First-principles data

Q: What does r2SCAN + spin-orbit coupling give for free carriers (electrons) in MgMoTeO₆ (magnesium telluromolybdate) (P2₁2₁2)?
A: The highest power factor over relaxation time (300 K) is 14 ×10¹⁰ W/(m K² s), the highest power factor over relaxation time (600 K) is 34 ×10¹⁰ W/(m K² s) and the highest power factor over relaxation time (900 K) is 44 ×10¹⁰ W/(m K² s).

Q: What does r2SCAN+rVV10 give for ZnRb₂Cs₂As₂ (R3̄m)?
A: The electron mass (in the ab plane) is 0.28 m_e and the electron mass (along c) is 0.30 m_e.

Q: What does DFT-r2SCAN give for the neutral point defect V(Hf) in ZrHf₁₂N₇ (R3̄) (site 18f at 0.05 0.88 0.33, Hf-rich)?
A: The unrelaxed formation energy is 3.37 eV and the change of net moment is 0.0 μB.

Task: estimate the DFT-r2SCAN result for La2IrGe (P21/m).
Answer: shear modulus 15.1 GPa, Young's modulus 42.4 GPa, Poisson ratio 0.40, density 8.69 g/cm³, hydrostatic bulk modulus 67.5 GPa and universal anisotropy index 2.1

Q: What does DFT-HSE06 give for the point defect Ge(As) in AgBaAs (P6₃/mmc)?
A: The transition level above valence band (0/-1) is 0.00 eV and the transition level below conduction band (0/-1) is 0.69 eV.

Task: estimate the DFT-HSE06 result for ordered Hg₀.₄Zn₀.₆S₀.₄Se₀.₆ (R3m).
Answer: electron effective mass 0.10 electron masses

Q: What does DFT (LDA) give for 2H-tungsten ditelluride (P6₃/mmc) (+1.6% uniaxial strain along [0001])?
A: The volume is 24.5 Å³ per atom.

Task: estimate the DFT-r2SCAN result for tau-boride AlNi₂₀B₁₄.
Answer: mean Bader basin volume (Ni) 9.6 Å³, mean Bader basin volume (Al) 4.5 Å³ and mean Bader basin volume (B) 7.0 Å³

Q: What does r2SCAN+rVV10 give for CuMg2GaS4 (I-42m)?
A: The density is 3.16 g/cm³, the energy above competing phases is 54 meV/atom and the cohesive energy is 4.04 eV/atom.

Q: What does DFT-HSE06 give for CdCsAsCl₆ (P312)?
A: The calculated band gap is 4.49 eV.

Task: estimate the DFT-r2SCAN result for Pd₂Ba₆O (C2/c).
Answer: formation energy -0.87 eV per atom

Task: estimate the MACE-MPA-0 (machine-learned potential) result for Cr5Te6Se2 (C2/m).
Answer: formation energy -0.32 eV per atom

Q: What does DFT-r2SCAN give for LuBa₂O₃Br (P4/nmm)?
A: The energy above hull is 0.0 meV/atom, the cohesive energy is 5.79 eV/atom and the density is 6.61 g/cm³.

Q: What does rev-vdW-DF2 give for rock-salt cadmium selenide?
A: The density of states within about 0.2 eV of the Fermi level is 0.346 states/eV per atom, the mean Fermi velocity is 3.903 10⁵ m/s, the shear modulus (Hill average) is 29.43 GPa, the Young's modulus (Hill average) is 76.82 GPa, the energy relative to the NiAs type structure is -33.44 meV/atom and the Poisson's ratio (Hill average) is 0.305.
Measurements on CdSe (P63mc) find a shear modulus of 15.3 GPa, a Young's modulus of 50 GPa and a Poisson's ratio of 0.37.

Task: estimate the DFT-r2SCAN result for GaHfCu₂ (P6₃/mmc).
Answer: volume 14.8 Å³ per atom

Q: What does DFT-r2SCAN give for Ca3NiAl3Si2 (P-62m)?
A: The interband ε2 (3 eV) is 15 and the interband ε2 (5 eV) is 5.9.